First-principles data

| crystal | space group | functional | remark | result |
|---|---|---|---|---|
| InNbO3 | R-3 | r2SCAN + SOC | The undoped crystal's own electrons and holes change the coefficient by 10 μV/K or more up to 10¹⁸ per cm³ at 900 K, and the second set's often at heavier doping and lower temperature too. Those values hang on the gap, and on giving electrons and holes the same relaxation time. r2SCAN usually makes a gap too narrow. HSE06 gives these bands a gap of 1.53 eV | undoped Seebeck coefficient α at 600 K (scattering rate ∝ DOS) 885 μV/K; undoped Seebeck coefficient α at 900 K (scattering rate ∝ DOS) 589 μV/K |
| Ru2Ge3 | Pbcn, no. 60 | r2SCAN + SOC | The undoped crystal's own electrons and holes change the coefficient by 10 μV/K or more up to 10¹⁸ per cm³ at 600 K and up to 10¹⁹ at 900 K, and the second set's often at heavier doping and lower temperature too. Those values hang on the gap, and on giving electrons and holes the same relaxation time. In the DFT code and without spin-orbit coupling, HSE06 gives these bands a gap of 0.87 eV | undoped Seebeck coefficient α at room temperature (scattering rate ∝ DOS) 876 μV/K; undoped Seebeck coefficient α at 600 K (scattering rate ∝ DOS) 440 μV/K; undoped Seebeck coefficient α at 900 K (scattering rate ∝ DOS) 297 μV/K |